Calculated properties

## SnZnCs2Te4 (I-42m)
r2SCAN+rVV10 results
bulk modulus: 20 GPa

## potassium silver carbonate (Pcca)
GGA-PBEsol results
bulk modulus: 37 GPa

## CoZrGe (P4/nmm)
r²SCAN results
bulk modulus: 131 GPa

## Rh6Fe2B (Fm-3m)
r²SCAN results
bulk modulus: 238 GPa